Computed values

formula, symmetry, method, result
ULiNaI6, "P-31c, no. 163", r2SCAN+U, volume of the unit cell (Z = 2) 720.0 Å³; volume per atom 40.00 Å³
Sn2TeSe, "P4/mmm, no. 123", mBEEF, cell volume (4 atoms) 117.5 Å³; volume per atom 29.37 Å³
Co2Pr4O9, "P2, no. 3", r2SCAN+U, cell volume V (Z = 1) 188.8 Å³
CuPt3Ti4, "Pmmm, no. 47", PET-OMat-S (machine-learned potential), unit cell volume (8 atoms) 121.8 Å³
AgO, "P42/mmc, no. 131", r²SCAN, cell volume (Z = 2) 58.08 Å³; volume per atom 14.52 Å³
TaLi3O4, "I4/mmm, no. 139", r2SCAN+rVV10, volume of the unit cell (16 atoms) 140.5 Å³
Ni2B3S3, R-3, PBE, cell volume V (hexagonal axes) 613.4 Å³; number of formula units Z 6
PbFBr, P4/nmm, SevenNet-0 (machine-learned potential), unit cell volume (6 atoms) 142.9 Å³
La2Mg2Sb2N, I4/mmm, r²SCAN, conventional cell volume 338.5 Å³; number of atoms in the cell 14
Rb2NaAs7, R3, HSEsol, cell volume (hexagonal axes) 1004 Å³; number of atoms in the cell 30
Au2InAlS2Se2, P1, MACE-MPA-0 (machine-learned potential), cell volume V 206.9 Å³; number of formula units Z 1
Ru2MoNb3, "P4/mmm, no. 123", TM, conventional cell volume 95.87 Å³; number of formula units Z 1